DFT results

- cubic Sc2O3 in Ia-3, p-type carriers: HSE06 with spin–orbit coupling Seebeck coefficient at 300 K and a carrier concentration of 1e+18 cm⁻³ 751 μV K⁻¹, Seebeck coefficient at 300 K and a carrier concentration of 1e+19 cm⁻³ 553 μV K⁻¹, Seebeck coefficient at 300 K and a carrier concentration of 1e+20 cm⁻³ 355 μV K⁻¹, Seebeck coefficient at 300 K and a carrier concentration of 1e+21 cm⁻³ 163 μV K⁻¹
- LuTa3O9 in P21/m, conduction-band electrons: r2SCAN with spin–orbit coupling Seebeck coefficient at 300 K and a carrier concentration of 1e+18 cm⁻³ -595 μV K⁻¹, Seebeck coefficient at 300 K and a carrier concentration of 1e+19 cm⁻³ -399 μV K⁻¹, Seebeck coefficient at 300 K and a carrier concentration of 1e+20 cm⁻³ -215 μV K⁻¹, Seebeck coefficient at 300 K and a carrier concentration of 1e+21 cm⁻³ -71 μV K⁻¹
- Cs3ZnH5 in I4/mcm, holes: r2SCAN with spin–orbit coupling Seebeck coefficient at 300 K and a carrier concentration of 1e+18 cm⁻³ 465 μV K⁻¹, Seebeck coefficient at 300 K and a carrier concentration of 1e+19 cm⁻³ 271 μV K⁻¹, Seebeck coefficient at 300 K and a carrier concentration of 1e+20 cm⁻³ 105 μV K⁻¹, Seebeck coefficient at 300 K and a carrier concentration of 1e+21 cm⁻³ 31 μV K⁻¹
- Zn2NI in Pnma, p-type carriers: r2SCAN with spin–orbit coupling Seebeck coefficient at 300 K and a carrier concentration of 1e+18 cm⁻³ 620 μV K⁻¹, Seebeck coefficient at 300 K and a carrier concentration of 1e+19 cm⁻³ 423 μV K⁻¹, Seebeck coefficient at 300 K and a carrier concentration of 1e+20 cm⁻³ 239 μV K⁻¹, Seebeck coefficient at 300 K and a carrier concentration of 1e+21 cm⁻³ 104 μV K⁻¹